Computed values

AlGaPAs (P-4m2) by GFN1-xTB (tight binding) => unit cell volume 177.9 Å³, number of atoms in the cell 8, volume per atom 22.24 Å³
Cr2O8SrZn (R-3, #148) by r²SCAN => unit cell volume (hexagonal axes) 447.8 Å³, number of formula units Z 3
CaTi2SnO6 (Amm2) by r²SCAN => cell volume 256.6 Å³, number of atoms in the cell 20, volume per atom 12.83 Å³
Ag2K2SnTe4 (Fmm2, #42) by r2SCAN+rVV10 => unit cell volume (36 atoms) 1138 Å³
La3Ni4Sm (Pm, #6) by r²SCAN => cell volume V 176.9 Å³, number of atoms in the cell 8
H5O2F (C2) by r2SCAN+rVV10 => unit cell volume (Z = 4) 263.0 Å³
Se6Sn2Te (P-31m, #162) by HSE06+D3(BJ) => unit cell volume 226.0 Å³, number of formula units Z 1
SnGe3S4 (C2/m) by AM05 => unit cell volume 325.1 Å³, number of formula units Z 2
ThNiBeSi2 (I-4m2) by r²SCAN => unit-cell volume 155.1 Å³, number of formula units Z 2, volume per atom 15.51 Å³
ScCuOS (P4/nmm) by DFT-LDA => cell volume 102.5 Å³, number of formula units Z 2
GeSi7 (Pmm2) by PET-MAD-S 1.6 (machine-learned potential) => cell volume V 163.7 Å³, number of atoms in the cell 8
GePd2Pt2Si3 (Pm, #6) by MACE-MPA-0 (machine-learned potential) => unit-cell volume 122.9 Å³, number of atoms in the cell 8
I7Tl (P21/m, #11) by r2SCAN+rVV10 => unit cell volume (Z = 2) 693.3 Å³
TiVRh (P2/c) by HSE => volume of the conventional unit cell 342.3 Å³, number of atoms in the cell 24, volume per atom 14.26 Å³
P2Se5 (C2/m, #12) by rev-vdW-DF2 => unit-cell volume 322.5 Å³, number of atoms in the cell 14, volume per atom 23.03 Å³
CuNNb3 (Pm-3m, #221) by r²SCAN => unit cell volume (5 atoms) 73.81 Å³
HfO8TiZr2 (C222, #21) by rMS-RPBEl => conventional cell volume 330.0 Å³, number of formula units Z 2
CSi4 (I41/amd, #141) by MACE-MPA-0 (machine-learned potential) (remark: doubtful: it relaxed to a cell whose proportions differ from the given one's by over 8%) => unit-cell volume (20 atoms) 307.9 Å³
GaIn10Sn (C2, #5) by GGA-PBE => unit cell volume 649.0 Å³, number of atoms in the cell 24
AlCuHgSe3 (Cm, #8) by SevenNet-l3i5 (machine-learned potential) => cell volume V 298.2 Å³, number of formula units Z 2
Cu2HfRh4Zr5 (I4mm, #107) by r²SCAN => unit cell volume 418.6 Å³, number of formula units Z 2, volume per atom 17.44 Å³
MoTa4 (R-3m, #166) by HSE03 => cell volume (hexagonal axes) 262.1 Å³, number of atoms in the cell 15
Ni2SZr4 (C2/m, #12) by r²SCAN => unit-cell volume 256.6 Å³, number of formula units Z 2
NiP2Rb2 (Pmma, #51) by r²SCAN => unit-cell volume 296.2 Å³, number of atoms in the cell 10